K3PO4 [Pmn21] by PBE → magnetization M 0.00 μ_B/atom
ruthenium titanium germanide Ru2TiGe [#225] by PBE → cell volume per atom 14.1 Å³ per atom
Mo-Mn compound Mo7Mn [#229] by r2SCAN → mass density 9.82 g/cm³, formation energy with respect to competing phases 50 meV per atom, cohesive energy (E_coh) 5.28 eV per atom, Fermi-level density of states 0.57 per eV per atom
beryllium manganese fluoride Be2MnF6 [#15] by r2SCAN+U+rVV10 (remark: the magnetic order is undecided) → largest site-resolved magnetic moment 4.18 μ_B, magnetization 0.56 T, energy advantage of parallel spin alignment over the best alternative arrangement 0.0 meV per magnetic atom
nickel diphosphide [#139] by HSE06 → calculated VBM–CBM gap 0.67 eV; vs observed: NiP2 (monoclinic, C2/c): band gap = 0.5 eV (polycrystal, thermal gap extrapolated to 0 K, resistivity vs temperature)
hafnium zirconium titanium selenide HfZrTiSe6 [#8], free-standing 2D crystal, number of layers: 1 by PBE+D3(BJ) → cleaving energy 0.47 J m⁻²
cadmium lead oxide CdPbO3 [#167] by PBEsol → E_f -0.83 eV per atom
lithium barium indium sulfide LiBa2InS4 [#5] by r2SCAN → cell volume per atom 26.5 Å³ per atom
yttrium nickel silicide YNiSi [#109] by r2SCAN → flat-surface solar absorptance 40 %, LSPR quality factor −ε′/ε″ (λ = 633 nm) 0.56, R(633 nm) 62 %, polarization-dependent reflectance difference (633 nm) 18 points, median-to-maximum ratio of the plasma frequencies along the three principal axes 1
Pb2MgWO6 [Fm-3m], on the lattice of Ba2MgWO6 by r2SCAN → average electron effective mass 1.05 m₀
Li-Pd-Cu compound LiPd2Cu [#225] by PBE → magnetization M 0.00 μ_B/atom
As2SbSr [#12] by r2SCAN → mass density 5.34 g/cm³, formation energy with respect to competing phases 7 meV per atom, cohesive energy (E_coh) 3.21 eV per atom, Fermi-level density of states 0.044 per eV per atom
cubic rubidium manganese trifluoride by HSE06 → cell volume per atom 15.4 Å³ per atom
diamond cubic tin, +0.75% (110) biaxial strain by PBE → calculated VBM–CBM gap 0.00 eV; vs observed: unstrained Sn (α (gray tin), Fd-3m): band gap = 0.0 eV (zero-gap)
antifluorite Li2Te [Fm-3m], +1.2% uniaxial strain along [111] by PET-OMAD-S+D3(BJ) (machine-learned potential) → mean κ_lat (T = 300 K) 9.471 W/m-K, phonon thermal conductivity κph in the plane normal to c at 300 K 9.236 W/m-K, c-axis κ_lat at 300 K 9.942 W/m-K, direction-averaged lattice contribution to the thermal conductivity at 300 K with every element isotopically pure 10.19 W/m-K
Cu4HgCdS4 [C2] by r2SCAN → calculated minimum vertical gap between the valence and conduction bands 0.12 eV